{"formula": "LiNdS₂", "sg": "P2₁/c, No. 14", "xc": "r2SCAN+rVV10", "unit cell volume [Å³]": 327.5, "number of atoms in the cell": 16}
{"formula": "RuCu3Ni2", "sg": "P3m1", "xc": "HSE", "remark": "doubtful", "unit cell volume [Å³]": 74.05, "number of formula units Z": 1, "volume per atom [Å³]": 12.34}
{"formula": "C", "sg": "Fd-3m", "xc": "PET-MAD-S 1.6 (machine-learned potential)", "unit cell volume (8 atoms) [Å³]": 44.98}
{"formula": "Li2NiCl4", "sg": "Cmmm", "xc": "r2SCAN+U", "unit cell volume [Å³]": 261.9, "number of formula units Z": 2}